Crystal & Space group & Functional & Zero-frequency electronic refractive index & Electronic dielectric constant & Real part of the complex refractive index at 589 nm & Δn (long-wavelength limit) & Birefringence Δn at 589 nm & Abbe coefficient \\
\hline
Cs$_{3}$ScF$_{6}$ (cesium hexafluoroscandate) & P4/mnc, no. 128 & r2SCAN shifted to the HSE06 gap & 1.50 & 2.25 & 1.51 & 0.002 & 0.002 & 79 \\
C$_{6}$H$_{6}$AgClN$_{4}$O$_{4}$ & P$\bar{1}$, no. 2 & r2SCAN+rVV10 shifted to the HSE06 gap & 1.76 & 3.09 & 1.79 & 0.294 & 0.324 & 31 \\